With r2SCAN+U, we obtain for hexagonal Fe3(BO3)F3 (P6_3/m, No. 176) a density of states effective mass for electrons of 0.53 m_0, a conduction band effective density of states N_c at 300 K of 9.8e+18 cm^-3, an energy separation to the next conduction band of the same spin of 0.38 eV, an effective mass of a hole (m*_h) of 35 m_0, a hole density-of-states effective mass of 42 m_0 and a N_v at 300 K of 6.8e+21 cm^-3.
Calculations on rhombohedral TiMo2Nb3C3 (R3, No. 146) with MACE-MPA-0 (machine-learned potential) yield a lowest optical phonon frequency at Γ (imaginary shown as negative) of 136.8 cm-1.
With DFT (r2SCAN), we obtain for cubic MgRu2Si (Fm-3m, No. 225) an average Bader volume of Mg of 4.5 Å³, an average Bader volume of Ru of 18.1 Å³ and an average Bader volume of Si of 12.0 Å³.
Calculations on monoclinic WNi2Ir2 (C2/m, No. 12) with DFT (r2SCAN) yield an abs. cross section per particle volume (small sphere in water, 400–700 nm) of 8.0 μm²/μm³ and an abs. cross section per particle volume (small sphere in water, 700–1350 nm) of 3.5 μm²/μm³.
With DFT (r2SCAN), we obtain for tetragonal Ti2Ni9Zn (P4/mmm, No. 123) a titanium electric field gradient (V_zz) of 0.12 ×10²¹ V/m², a Ti quadrupolar asymmetry parameter η_Q of 0.00, a Ti quadrupolar coupling magnitude of 0.713 MHz, a frequency of the uppermost Ti NQR line of 0.153 MHz, a zinc electric field gradient (V_zz) of 0.19 ×10²¹ V/m² and a Zn quadrupolar asymmetry parameter η_Q of 0.00.
In experiments on MnAlF5 (phase not stated), the Curie-Weiss temperature is -6 K (magnetic susceptibility). With r2SCAN+U, we obtain for orthorhombic MnAlF5 (Cmcm, No. 63) a MFA critical temperature T_c of 5.7 K and a Curie–Weiss θ of -5.9 K.
Calculations on wurtz-stannite Cu2MgSiSe4 with ensemble Monte Carlo (on r2SCAN's valleys corrected by HSE06) yield a maximum electron drift velocity of 1.38 10⁷ cm/s, a mean electron velocity over the first 50 nm of travel (E = 100 kV/cm) of 2.19 10⁷ cm/s and an electron drift velocity at 100 kV/cm of 0.83 10⁷ cm/s.
With r2SCAN with spin–orbit coupling, we obtain for mobile electrons in monoclinic KSe3 (C2, No. 5) (remark: The undoped crystal's own electrons and holes change the coefficient by 10 μV/K or more up to 10¹⁸ per cm³ at 600 K and up to 10¹⁹ at 900 K, and the second set's often at heavier doping and lower temperature too. Those values hang on the gap, and on giving electrons and holes the same relaxation time. r2SCAN usually makes a gap too narrow. HSE06 gives these bands a gap of 1.12 eV) a Seebeck coefficient at 300 K and a carrier concentration of 1e+18 cm⁻³ of -489 uV/K, a Seebeck coefficient at 300 K and a carrier concentration of 1e+19 cm⁻³ of -300 uV/K, a Seebeck coefficient at 300 K and a carrier concentration of 1e+20 cm⁻³ of -154 uV/K and a Seebeck coefficient at 300 K and a carrier concentration of 1e+21 cm⁻³ of -50 uV/K.
Calculations on C5H4N2O5Sr (P21/c) with r2SCAN+rVV10 yield a strontium electric field gradient (V_zz) of -2.22 ×10²¹ V/m², a Sr quadrupolar asymmetry parameter η_Q of 0.91, a Sr quadrupolar coupling magnitude of 16.4 MHz and a frequency of the uppermost Sr NQR line of 2.54 MHz.
With r2SCAN+U, we obtain for tetragonal Cs2V5O13 (I4mm, No. 107) a volume per atom of 18 Å3/atom.
With DFT (r2SCAN), we obtain for orthorhombic Nb2Ni3Ru3 (Pmmm, No. 47) a Nb 4d orbital occupancy per atom of 4.2, a barycentre of the filled part of the Nb 4d band referenced to the Fermi energy of -3.21 eV, a Ni 3d orbital occupancy per atom of 8.8, a barycentre of the filled part of the Ni 3d band referenced to the Fermi energy of -2.15 eV, a Ru 4d orbital occupancy per atom of 7.3 and a barycentre of the filled part of the Ru 4d band referenced to the Fermi energy of -2.84 eV.
Calculations on monoclinic AlVW2O8 (P2/c, No. 13) with r2SCAN+U yield an average phonon frequency of the Al atoms of 387 cm-1, an average phonon frequency of the V atoms of 302 cm-1, an average phonon frequency of the W atoms of 183 cm-1 and an average phonon frequency of the O atoms of 482 cm-1.
With r2SCAN with HSE06 band edges, we obtain for a carbon substitutional on oxygen in tetragonal Hf2ON2 (I4/mmm, No. 139) a (+2/0) level relative to the valence band maximum of 0.04 eV, a (+2/0) level's depth below the conduction band minimum of 2.98 eV, a (0/−1) level relative to the valence band maximum of 2.14 eV, a (0/−1) level's depth below the conduction band minimum of 0.89 eV, a (−1/−2) level relative to the valence band maximum of 2.97 eV and a (−1/−2) level's depth below the conduction band minimum of 0.05 eV.
In the lab, RbCoF3 (phase not stated) shows an ordered moment of 3 μB (for Co, 4.2 K). Calculations on cubic perovskite rubidium cobalt fluoride with vdW-DF2 yield a spin magnetic moment of Co of 2.53 Bohr magnetons.
With r2SCAN+rVV10, we obtain for Cmc21 Si2N2O(110) on Fm-3m HfN(100) (remark: this method missed its lab check) a bulk-crystal DC dielectric constant of the film material in the thickness direction of 5.92 and a bulk ε_∞,zz of the film material (z along the film normal) of 3.20.
Calculations on Sn2GePb (I-42d) (-0.75% uniaxial strain along [001]) with DFT (LDA) yield a DOS near E_F (about ±0.2 eV) of 0.117 states/eV per atom.
With r2SCAN+rVV10, we obtain for Pnma Sb2Se3(100)/P-3m1 CaMg2Sb2(0001) a work of separation W_sep of 0.40 J m⁻², a shortest interatomic distance across the interface of 2.65 angstrom and a potential step due to the interface dipole of 0.31 eV.
With r2SCAN+rVV10, we obtain for orthorhombic Cd4PoSe3 (Pmm2, No. 25) an average Bader volume of Cd of 23.2 Å³, an average Bader volume of Po of 45.7 Å³ and an average Bader volume of Se of 35.1 Å³.
With DFT (r2SCAN), we obtain for tetragonal SrMgGa2Al (I-4m2, No. 119) an electronic density of states at the Fermi level N(E_F) of 0.24 per eV per atom.
Experiment gives FeNi3 (phase not stated) a Debye temperature of 400 K (calorimetric, approximate value, specific heat). Calculations on L12 FeNi3 (Pm-3m, No. 221) with DFT (r2SCAN) yield an upper limit of the phonon spectrum of 308 cm-1, a mean phonon frequency of 212 cm-1, a Debye temperature from the mean phonon frequency of 407 K, a largest gap in the vibrational density of states (VDOS) of 0 cm-1, a zero-point vibrational energy of 39.4 meV atom⁻¹ and a gravimetric heat capacity at constant volume (298 K) of 0.393 J/(g K).
With DFT (r2SCAN), we obtain for tetragonal SrRhPdGa2 (I-4m2, No. 119) a Drude plasma frequency of 4.53 eV, an rms Fermi velocity ⟨v_F²⟩^(1/2) of 6.27 ×10⁵ m/s, an electrical resistivity times electron MFP of 16.6 ×10⁻¹⁶ Ω m², a lowest plasma frequency ω_p of 4.03 eV, a largest principal plasma frequency of 5.41 eV and a ρλ along the most favorable axis of 13.0 ×10⁻¹⁶ Ω m².
Calculations on the monoclinic Ba2MnO3 (001) surface (C2/c, No. 15) (terminated by O over Ba) with r2SCAN+U yield an energy of occupied surface states above the valence band maximum of 0.40 eV, an energy of the lowest unoccupied surface state below the CBM of 0.43 eV and a half the trace of the surface stress tensor (tensile positive) of 0.4 N/m.
With DFT (r2SCAN), we obtain for eta-W3Fe3C a bulk modulus B_0 of 254 GPa.
With r2SCAN+rVV10, we obtain for monoclinic Pa2IBr8 (C2/m, No. 12) a density of states effective mass for electrons of 5.3 m_0, a conduction band effective density of states N_c at 300 K of 3.1e+20 cm^-3, an energy separation to the next conduction band of the same spin of 0.18 eV, an exchange splitting between the conduction band minima of the two spin channels of 0.49 eV, an effective mass of a hole (m*_h) of 25 m_0 and a hole density-of-states effective mass of 10 m_0.
Calculations on the 193Ir Mössbauer effect in hexagonal SrIrGe (P-6m2, No. 187) with DFT (r2SCAN) yield an isomer shift at Ir nuclei with respect to a metallic Ir absorber of 0.97 mm/s.
Calculations on tetragonal MgMnCu4Cd2 (P4/mmm, No. 123) with DFT (r2SCAN) yield an E_form of 0.0 eV/atom.
Calculations on p-type carriers in tetragonal BaSr4Te5 (I4/mmm, No. 139) with r2SCAN with spin–orbit coupling yield a maximum power factor divided by relaxation time at 300 K of 5.6 ×10¹⁰ W/(m K² s), a maximum power factor divided by relaxation time at 600 K of 14 ×10¹⁰ W/(m K² s) and a maximum power factor divided by relaxation time at 900 K of 24 ×10¹⁰ W/(m K² s).
With DFT (r2SCAN), we obtain for Ni7Si8 (P2/m) a CIELAB lightness of 76, a CIELAB a* (+ red, − green) of -1, a colour coordinate b* of 2 and a CIELAB chroma of 2.
Calculations on triclinic CuV2Te2O10 (P-1, No. 2) with r2SCAN+U yield a Néel temperature of 12 K, a MFA critical temperature T_c of 19 K, a Curie–Weiss θ of -18 K, an energy span of the magnon dispersion of 10 meV, a maximum magnon propagation speed of 7.2 km s⁻¹ and a slowest magnon speed of 1.7 km s⁻¹.
With DFT (r2SCAN), we obtain for monoclinic Sc2Zr4C3S3 (C2/c, No. 15) a scandium electric field gradient (V_zz) of -0.25 ×10²¹ V/m², a Sc quadrupolar asymmetry parameter η_Q of 0.11, a Sc quadrupolar coupling magnitude of 1.33 MHz and a frequency of the uppermost Sc NQR line of 0.285 MHz.
With DFT (r2SCAN), we obtain for rhombohedral SrPdPt2 (R-3m, No. 166) an unscreened free-carrier plasma energy ħω_p of 3.27 eV, a smallest eigenvalue of the unscreened plasma frequency tensor of 1.72 eV, a −ε′/ε″ (633 nm) of 0.35, a solar absorptivity of the opaque material of 38 %, a visible light transmission (VLT) through a 10 nm film of 23 % and a width of the hyperbolic region of 0.00 eV.
With TPSS, we obtain for a tellurium substitutional on phosphorus (site 2 of 5) in monoclinic In6P5As (Pm, No. 6) (sublattice concentration 1/10) (remark: doubtful: it includes the strain energy of another functional's geometry) a substitutional energy of 0.6 eV.